{"formula": "Fe3OsO8", "sg": "Cmmm, orthorhombic", "xc": "r2SCAN+U", "cell volume [Å³]": 253.4, "number of formula units Z": 2}
{"formula": "MnFe2Co2", "sg": "Immm", "xc": "PET-OMat-S (machine-learned potential)", "cell volume (Z = 2) [Å³]": 111.8, "volume per atom [Å³]": 11.18}
{"formula": "ZrCuGa", "sg": "P-6m2, hexagonal", "xc": "SCAN", "cell volume (Z = 2) [Å³]": 98.24}
{"formula": "CuZnAs", "sg": "P63mc, hexagonal", "xc": "SevenNet-0 (machine-learned potential)", "cell volume [Å³]": 109.5, "number of atoms in the cell": 6}
{"formula": "L12 YIn3", "xc": "PET-OMAD-S (machine-learned potential)", "cell volume [Å³]": 95.01, "number of atoms in the cell": 4, "volume per atom [Å³]": 23.75}
{"formula": "Tl2Hf7N6", "sg": "P-3m1, trigonal", "xc": "r2SCAN meta-GGA", "cell volume [Å³]": 211.8, "number of formula units Z": 1}
{"formula": "CrMoN2", "sg": "P4/mmm, tetragonal", "xc": "DFT (PBEsol)", "cell volume [Å³]": 37.13, "number of formula units Z": 1}
{"formula": "ordered Sr0.5Ca0.5", "sg": "Pmma, orthorhombic", "xc": "r2SCAN meta-GGA", "cell volume (4 atoms) [Å³]": 199.2}
{"formula": "epsilon-FeSi", "sg": "P213", "xc": "SevenNet-l3i5 (machine-learned potential)", "cell volume (8 atoms) [Å³]": 88.11}
{"formula": "AsO", "sg": "P-1, triclinic", "xc": "r2SCAN+D3(BJ)", "cell volume [Å³]": 62.84, "number of formula units Z": 2}
{"formula": "V2NbMoO8", "sg": "Cmmm, orthorhombic", "xc": "DFT (PBE)", "cell volume (24 atoms) [Å³]": 261.0}
{"formula": "Ti", "sg": "Fm-3m", "xc": "revPBE", "cell volume (4 atoms) [Å³]": 70.84}
{"formula": "Al3ReO6", "sg": "R-3", "xc": "r2SCAN meta-GGA", "cell volume (hexagonal axes, Z = 6) [Å³]": 543.6, "volume per atom [Å³]": 9.060}
{"formula": "Mo3O8", "sg": "P21/c, monoclinic", "xc": "r2SCAN+U", "cell volume (22 atoms) [Å³]": 348.9}
{"formula": "AlTaO4", "sg": "Cmc21, orthorhombic", "xc": "SevenNet-0 (machine-learned potential)", "cell volume (24 atoms) [Å³]": 293.8}
{"formula": "Ba2Ni3", "sg": "P-3m1, trigonal", "xc": "DFT (PBE)", "cell volume (Z = 1) [Å³]": 141.5}
{"formula": "AgNiAl", "sg": "R3m, rhombohedral", "xc": "DFT (PBE)", "cell volume (hexagonal axes, 9 atoms) [Å³]": 131.5, "volume per atom [Å³]": 14.61}
{"formula": "TaWN2", "sg": "Cmc21, orthorhombic", "xc": "r2SCAN meta-GGA", "cell volume (Z = 4) [Å³]": 167.4, "volume per atom [Å³]": 10.47}
{"formula": "ZnHgSn2As4", "sg": "I-4", "xc": "DFT (PBEsol)", "cell volume (16 atoms) [Å³]": 424.3, "volume per atom [Å³]": 26.52}
{"formula": "BaSrRh2Co2Sn4", "sg": "Imma, orthorhombic", "xc": "HSE06 hybrid DFT", "cell volume (40 atoms) [Å³]": 857.3, "volume per atom [Å³]": 21.43}
{"formula": "ScPt2Cu", "sg": "P4/mmm", "xc": "r2SCAN meta-GGA", "cell volume [Å³]": 60.24, "number of formula units Z": 1}
{"formula": "Y2Pt3PdGa2", "sg": "P3m1, trigonal", "xc": "N12", "cell volume (Z = 1) [Å³]": 146.6, "volume per atom [Å³]": 18.32}
{"formula": "DyOs2AlC", "sg": "Cmcm, orthorhombic", "xc": "r2SCAN meta-GGA", "cell volume (20 atoms) [Å³]": 314.6}
{"formula": "K4LiAlO4", "sg": "Pbca, orthorhombic", "xc": "r2SCAN meta-GGA", "cell volume [Å³]": 1308, "number of formula units Z": 8}
{"formula": "ordered Ta0.3Nb0.7", "sg": "C2/m, monoclinic", "xc": "PET-MAD-S 1.6 (machine-learned potential)", "cell volume (20 atoms) [Å³]": 364.7, "volume per atom [Å³]": 18.23}
{"formula": "Bi2O3", "sg": "Fdd2", "xc": "r2SCAN meta-GGA", "cell volume (Z = 8) [Å³]": 753.6}
{"formula": "Nb10SnPb", "sg": "C2/m, monoclinic", "xc": "PET-OMAD-S (machine-learned potential)", "cell volume (Z = 2) [Å³]": 436.9}
{"formula": "Au2AlGaSSe3", "sg": "P1, triclinic", "xc": "DFT (PBEsol)", "cell volume (8 atoms) [Å³]": 181.2}
{"formula": "SrCaMgAl", "sg": "F-43m, cubic", "xc": "r2SCAN meta-GGA", "cell volume [Å³]": 487.0, "number of formula units Z": 4, "volume per atom [Å³]": 30.44}
{"formula": "Cr2IrAu5", "sg": "I4/mmm, tetragonal", "xc": "PET-OMat-S (machine-learned potential)", "cell volume (16 atoms) [Å³]": 265.5, "volume per atom [Å³]": 16.60}
{"formula": "Pb2TiSnO6", "sg": "Amm2, orthorhombic", "xc": "SevenNet-0 (machine-learned potential)", "cell volume [Å³]": 277.4, "number of formula units Z": 2, "volume per atom [Å³]": 13.87}
{"formula": "ferroelectric LiTaO3", "sg": "R3c", "xc": "DFT (PBEsol)", "cell volume (hexagonal axes) [Å³]": 315.8, "number of atoms in the cell": 30}